[r²SCAN] rubidium ytterbium iodide RbYbI3 in Pnma: conventional cell volume (Z = 4) = 843.4 Å³, volume per atom = 42.17 Å³
[SG4] lithium niobium ruthenium silicide LiNbRuSi in F-43m: cell volume V = 214.1 Å³, number of atoms in the cell = 16
[GGA-PBE] CsAu intermetallic in Cmcm: cell volume V (8 atoms) = 337.0 Å³
[PET-MAD-S 1.6 (machine-learned potential)] α-CdP2: cell volume = 280.4 Å³, number of formula units Z = 4
[rev-vdW-DF2] yttrium aluminum carbide YAlC in Cmcm: volume of the conventional unit cell (12 atoms) = 212.6 Å³
[GGA-PBEsol] W23Rh48Si in Pm: cell volume = 1012 Å³, number of atoms in the cell = 72
[r2SCAN+rVV10] EuPF6Br in R3m: volume of the conventional unit cell (hexagonal axes, Z = 3) = 439.0 Å³
[SevenNet-0 (machine-learned potential)] calcium titanium oxide Ca4Ti3O10 in I4/mmm: volume of the unit cell = 413.1 Å³, number of atoms in the cell = 34
[vdW-DF-cx] AgCuAu2Sn2 intermetallic in Immm (remark: doubtful: it relaxed to a cell whose proportions differ from the given one's by over 8%): cell volume (12 atoms) = 229.2 Å³, volume per atom = 19.10 Å³
[r²SCAN] Pt2Cu2Al intermetallic in R-3m: unit cell volume (hexagonal axes, Z = 3) = 206.9 Å³, volume per atom = 13.79 Å³
[r2SCAN+D3(BJ)] ReMo3SSe7 in Pm: conventional cell volume (12 atoms) = 240.9 Å³
[r²SCAN] cobalt ruthenium silicide Co2RuSi in Fm-3m (remark: doubtful): cell volume V = 191.2 Å³, number of atoms in the cell = 16, volume per atom = 11.95 Å³
[r²SCAN] Ru2CoAl3 intermetallic in P-3m1: volume of the unit cell (Z = 1) = 76.02 Å³
[PET-OMAD-S (machine-learned potential)] lead tin selenide PbSn4Se5 in I4/mmm: unit cell volume = 534.4 Å³, number of atoms in the cell = 20
[r²SCAN] Zn3PF3 in Pm-3m: cell volume (7 atoms) = 96.53 Å³, volume per atom = 13.79 Å³
[SevenNet-l3i5 (machine-learned potential)] CrNbSi3C5 in P3m1: unit cell volume (Z = 1) = 113.2 Å³